## melt-quenched amorphous Se-As-Te-S (27 at.% As, 18 at.% Te and 8 at.% S, balance Se)
DFT-r2SCAN results
remark: a learned potential made the glass
static dielectric constant: 13.775

## C10H12F6FeN4O6S2 (P-1)
r2SCAN+rVV10 results
electrons per atom (filled shells, Fe 3d): 6.1
band centre from the valence band top (filled shells, Fe 3d): -3.13 eV
electrons per atom (filled shells, C 2p): 2.4
band centre from the valence band top (filled shells, C 2p): -6.90 eV
electrons per atom (filled shells, O 2p): 4.8
band centre from the valence band top (filled shells, O 2p): -5.15 eV

## orthorhombic Si2N2O (110) covered by orthorhombic Mo2C (111), lattice match 2
r2SCAN+rVV10 with HSE06 band edges results
remark: this method failed a lab check: a barrier's change between two metals on one substrate
electron barrier: 3.67 eV
hole barrier: 2.98 eV

## BN1−xPx (x = 0.25) (P2_1/m), random alloy
r2SCAN+rVV10 results
remark: The cell didn't keep the structure that is given, since its atoms moved up to 1.9 Å from their sites and it was strained by 19%, so its values are those of a distorted form
formation energy: -0.9 eV per atom

## BaDy2PdO5 (P4/mbm), electrons
DFT-HSE06 results
highest power factor over relaxation time (300 K): 19 ×10¹⁰ W/(m K² s)
highest power factor over relaxation time (600 K): 27 ×10¹⁰ W/(m K² s)
highest power factor over relaxation time (900 K): 27 ×10¹⁰ W/(m K² s)

## Zn2GeAs4 (Pnma)
r2SCAN shifted to the HSE06 gap results
refractive index at long wavelengths: 3.60
electronic permittivity: 12.9
refractive index at 589 nm: 4.25
birefringence at long wavelengths: 0.030
birefringence at 589 nm: 0.594
onset of direct absorption at 1 per μm: 1.37 eV

## ThAgPO (P4/nmm)
HSE06 with spin–orbit coupling results
undoped Seebeck coefficient (a, 300 K): -123 μV/K
undoped Seebeck coefficient (a, 600 K): -78 μV/K
undoped Seebeck coefficient (a, 900 K): -57 μV/K
undoped Seebeck coefficient (c, 300 K): 86 μV/K
undoped Seebeck coefficient (c, 600 K): 65 μV/K
undoped Seebeck coefficient (c, 900 K): 68 μV/K

## KInAs4 (Pnma)
DFT-r2SCAN results
net magnetic moment: 0.0 μB per atom

## V4Fe5Ga (P4/mmm)
DFT-r2SCAN results
net magnetic moment: 0.0 μB per atom

## C34H28CoN4O10 (P-1)
r2SCAN+rVV10 shifted to the HSE06 gap results
refractive index at long wavelengths: 1.82
electronic permittivity: 3.31
refractive index at 589 nm: 1.91
birefringence at long wavelengths: 0.447
birefringence at 589 nm: 0.562
onset of direct absorption at 1 per μm: 2.30 eV

## TaCoSi (P2_1/m)
DFT-HSE06 results
computed band gap: 0.0 eV

## La2OS2 (P4/nmm)
r2SCAN+D3(BJ) results
formation energy: -3.0 eV per atom

## La3O3(BO3) (P-3)
DFT-r2SCAN results
density: 5.45 g/cm³
energy above competing phases: 204 meV/atom
cohesive energy: 6.82 eV/atom

## lithium antimonate (LiSbO3) (R-3)
full matrix elements in PBEsol, on HSE06's bands results
hole mobility from full matrix elements: 1 cm²/(V s)

## Hf4CuInC2 (P-6m2)
DFT-r2SCAN results
colour CIELAB (L*): 70
colour CIELAB (a*): 10
colour CIELAB (b*): 0.00
colour CIELAB (C*): 10

## Li2CdSn (F-43m)
SevenNet-0 (machine-learned potential) results
formation energy: -0.3 eV per atom

## Ca4PbS5 (C2/m)
DFT-r2SCAN results
nearest neighbours (Ca–S): 2.83 Å
nearest neighbours (Pb–S): 2.95 Å

## Sc4GaTe3 (P2/c)
DFT-r2SCAN results
elastic constant (C46): 10.9 GPa

## CsAgCl2 (Cmcm)
r2SCAN+rVV10 results
bulk over shear modulus: 2.77
longitudinal sound speed: 2.92 km/s
transverse sound speed: 1.44 km/s
mean sound speed: 1.61 km/s
Debye temperature: 157 K
minimum lattice thermal conductivity: 0.34 W/(m K)

## Tl4V2O7 (P-3m1)
r2SCAN shifted to the HSE06 gap results
refractive index at long wavelengths: 2.28
electronic permittivity: 5.18
refractive index at 589 nm: 2.40
birefringence at long wavelengths: 0.161
birefringence at 589 nm: 0.208
Abbe number: 13

## CsKZrS3 (C2/c), aluminum-for-zirconium substitution, in the growth that favours it most
r2SCAN+rVV10 with HSE06 band edges results
formation energy with Fermi level in mid gap: 0.63 eV

## Sr2BiV3O11 (P-1), holes
r2SCAN with spin–orbit coupling results
remark: The holes are so heavy that they may hop rather than move in bands, which the calculation assumes
Seebeck coefficient at 600 K (doping 1e+18 per cm³): 724 μV/K
Seebeck coefficient at 600 K (doping 1e+19 per cm³): 526 μV/K
Seebeck coefficient at 600 K (doping 1e+20 per cm³): 327 μV/K
Seebeck coefficient at 600 K (doping 1e+21 per cm³): 124 μV/K

## Ca2Pd4AlSn3 (P-4m2)
DFT-r2SCAN results
unscreened plasma energy of free electrons: 5.19 eV
least unscreened plasma energy over polarisations: 4.26 eV
lowest plasmon: 12.50 eV
plasmonic quality −ε1/ε2 at 633 nm: 0.80
sunlight absorbed by an opaque piece: 31 %
daylight through a 10 nm film: 40 %

## La5Ga2Te (I4/mcm)
DFT-r2SCAN results
remark: metallic, and in good metals electrons carry most of the heat
longitudinal sound speed: 3.21 km/s
transverse sound speed: 1.69 km/s
mean sound speed: 1.88 km/s
Debye temperature: 178 K
minimum lattice thermal conductivity: 0.37 W/(m K)

## NbRhSb (F-43m)
r2SCAN+rVV10 results
largest atomic moment: 0.68 μB
magnetisation: 0.19 T
size of the spin polarisation at Fermi level: 80 %
lead of parallel spins over the best other order: 47 meV per magnetic atom

## Ag2InAlTe4 (I-4)
r2SCAN+rVV10 results
rms displacement at 298 K (Te, c): 0.135 Å
rms displacement at 298 K (Te, perpendicular to c): 0.128 Å

## aluminum antimonate (AlSbO4) (Cmcm)
G0W0+BSE results
binding energy of the lowest direct exciton: 0.525 eV
refractive index at 589 nm with excitons: 1.898

## C12H19BO4 (P-1)
r2SCAN+rVV10 results
distance to the next valence band: 0.35 eV

## CsK2GaBr4 (Cmcm)
DFT-HSE06 results
computed band gap: 3.7 eV

## Sc5In (Amm2)
DFT-r2SCAN results
states at the Fermi level per eV per atom of its element (Sc 3d): 0.91
states at the Fermi level per eV per atom of its element (In 5s): 0.016
states at the Fermi level per eV per atom of its element (In 5p): 0.28

## Y8CAs3Te4 (R-3m)
r2SCAN+rVV10 results
absorption of a small sphere in water (400 to 700 nm): 11 μm²/μm³
absorption of a small sphere in water (700 to 1350 nm): 10 μm²/μm³

## Zr6NbIn5 (Cmmm)
DFT-r2SCAN results
mean Bader charge (Zr): 0.89 e
mean Bader charge (Nb): -0.47 e
mean Bader charge (In): -0.97 e